DFT results

r²SCAN+U gives K2RhNp3O12 in P1 a ΔHf of -2.43 eV per atom.
r2SCAN gives Zr2TiNi3PdAs4 in Pm, #6 a ΔHf of -0.81 eV per atom.
r2SCAN gives NaBrF4 in I-4, #82 a ΔHf of -1.63 eV per atom.
r²SCAN+rVV10 gives Ba3OsN3 in P63/m, #176 a ΔHf of -0.75 eV per atom.
r2SCAN gives Li3RuCl8 in C222 a ΔHf of -1.31 eV per atom.
LAK gives SnSi4C3Ge2 in Imm2, #44 (remark: doubtful: it includes the strain energy of another functional's geometry) a ΔHf of 0.33 eV per atom.
rev-vdW-DF2 predicts that Mg4Pt3AuGa2 in C2, #5 (remark: doubtful: it includes the strain energy of another functional's geometry) has a ΔHf of -0.69 eV per atom.
r2SCAN predicts that La5Sb2Te in P4/mmm, #123 has a ΔHf of -1.25 eV per atom.
PET-OMat-S (machine-learned potential) gives HfTiNi4 in F-43m a ΔHf of -0.42 eV per atom.
r2SCAN gives MgCu2Be3 in P6/mmm a ΔHf of -0.07 eV per atom.
r²SCAN+U gives Sr2La2Cr3MoO12 in C2/m, #12 a ΔHf of -2.96 eV per atom.
r²SCAN+rVV10 gives a configurationally random alloy of AgInS1.8Te0.2 in I-42d, #122 a ΔHf of -0.52 eV per atom.